At the r²SCAN with HSE06 band edges level, Mg on Cu's site in Cu6SnWS8 [F-43m] (remark: further charges may be stable) shows a full width at half maximum of the emission band at 300 K for hole capture at charge 0 of 0.21 eV. At the r²SCAN with HSE06 band edges level, a vacant oxygen site in cubic SrSiO3 [Pm-3m] (remark: further charges may be stable) shows a full width at half maximum of the emission band at 300 K for hole capture at charge +1 of 0.82 eV. At the r²SCAN with HSE06 band edges level, a substitutional tantalum impurity at the uranium site in tetragonal K2UO4 (potassium uranium oxide) [I4/mmm] shows a photoluminescence linewidth at 300 K for recombination of a conduction-band electron with the defect in charge state 0 of 0.61 eV. At the r²SCAN with HSE06 band edges level, a substitutional silicon impurity at the nitrogen site in triclinic Hf2ON2 [P1] (site 1a at 0.74 0.49 0.95) (remark: further charges may be stable) shows a full width at half maximum of the emission band at 300 K for hole capture at charge -1 of 0.44 eV. At the r²SCAN with HSE06 band edges level, a substitutional chlorine impurity at the oxygen site in monoclinic Ca4Nb2O9 (calcium niobium oxide) [P21/c] (site 4e at 0.17 0.17 0.55) (remark: further charges may be stable) shows a full width at half maximum of the emission band at 300 K for hole capture at charge 0 of 0.67 eV. At the r²SCAN+rVV10 with HSE06 band edges level, N on O's site in ZnMoTeO6 [P21212] (site 4c at 0.24 0.18 0.21) (remark: further charges may be stable) shows a photoluminescence linewidth at 300 K for recombination of a conduction-band electron with the defect in charge state 0 of 0.58 eV. According to r²SCAN with HSE06 band edges, a substitutional aluminum impurity at the germanium site in orthorhombic Sn7GeO16 [Immm] (remark: further charges may be stable) has a photoluminescence linewidth at 300 K for recombination of a conduction-band electron with the defect in charge state 0 of 0.65 eV. At the r²SCAN with HSE06 band edges level, Zn vacancy in CdZnS2 [P-4m2] (remark: further charges may be stable) shows a photoluminescence linewidth at 300 K for recombination of a conduction-band electron with the defect in charge state -1 of 0.38 eV. At the r²SCAN with HSE06 band edges level, a vacant silicon site in tetragonal Li5La5Si4N12 [P-4b2] shows a photoluminescence linewidth at 300 K for recombination of a conduction-band electron with the defect in charge state +2 of 0.61 eV. According to r²SCAN with HSE06 band edges, a substitutional molybdenum impurity at the vanadium site in triclinic BiZn2VO6 (bismuth zinc vanadium oxide) [P-1] has a full width at half maximum of the emission band at 300 K for hole capture at charge 0 of 0.63 eV. At the r²SCAN with HSE06 band edges level, the germanium self-interstitial in monoclinic Al4GeO8 [C2/m] (remark: further charges may be stable) shows a full width at half maximum of the emission band at 300 K for hole capture at charge 0 of 0.77 eV. At the r²SCAN with HSE06 band edges level, a substitutional carbon impurity at the oxygen site in rhombohedral In6MoO12 (indium molybdenum oxide) [R-3] (site 18f at 0.02 0.18 0.88) shows a full width at half maximum of the emission band at 300 K for hole capture at charge +3 of 0.67 eV. According to HSE06, a vacant aluminum site in cubic InAl3As4 (indium aluminum arsenide) [P-43m] has a photoluminescence linewidth at 300 K for recombination of a conduction-band electron with the defect in charge state -1 of 0.23 eV. At the r²SCAN with HSE06 band edges level, the zirconium self-interstitial in tetragonal Ba4Zr3O10 (barium zirconium oxide) [I4/mmm] shows a full width at half maximum of the emission band at 300 K for hole capture at charge +3 of 0.70 eV. According to r²SCAN with HSE06 band edges, a vacant gallium site in monoclinic ScGa3N4 (scandium gallium nitride) [Cm] (site 2a at 0.5 0 0.49) (remark: further charges may be stable) has a full width at half maximum of the emission band at 300 K for hole capture at charge -2 of 0.36 eV. At the r²SCAN with HSE06 band edges level, a substitutional magnesium impurity at the aluminum site in orthorhombic La3AlO6 (lanthanum aluminum oxide) [Cmc21] shows a photoluminescence linewidth at 300 K for recombination of a conduction-band electron with the defect in charge state 0 of 0.72 eV. At the DD-RSH-CAM level, a niobium antisite on the scandium site in wolframite-type ScNbO4 [P2/c] shows a full width at half maximum of the emission band at 300 K for hole capture at charge +1 of 0.72 eV. At the r²SCAN with HSE06 band edges level, a substitutional magnesium impurity at the sodium site in NASICON-type NaHf2(AsO4)3 shows a full width at half maximum of the emission band at 300 K for hole capture at charge -1 of 0.83 eV. According to r²SCAN+rVV10 with HSE06 band edges, Ge vacancy in Rb3GePSe7 [P-1] (remark: further charges may be stable) has a full width at half maximum of the emission band at 300 K for hole capture at charge -2 of 0.35 eV. According to r²SCAN with HSE06 band edges, Y vacancy in Y2(CN2)3 [C2/m] (remark: further charges may be stable) has a photoluminescence linewidth at 300 K for recombination of a conduction-band electron with the defect in charge state -2 of 0.50 eV. At the r²SCAN+rVV10 with HSE06 band edges level, interstitial Fe in 2H-WS2 [P63/mmc] shows a full width at half maximum of the emission band at 300 K for hole capture at charge 0 of 0.24 eV. At the r²SCAN+rVV10 with HSE06 band edges level, a substitutional iron impurity at the magnesium site in tetragonal MgHgCd2Se4 (magnesium mercury cadmium selenide) [I-42m] shows a full width at half maximum of the emission band at 300 K for hole capture at charge 0 of 0.26 eV. According to DD-RSH-CAM, a tantalum antisite on the magnesium site in corundum-type Mg4Ta2O9 (site 4d at 1/3 2/3 0.31) has a full width at half maximum of the emission band at 300 K for hole capture at charge +2 of 0.82 eV. According to r²SCAN with HSE06 band edges, F on O's site in scheelite-type BaWO4 [I41/a] has a full width at half maximum of the emission band at 300 K for hole capture at charge 0 of 0.75 eV.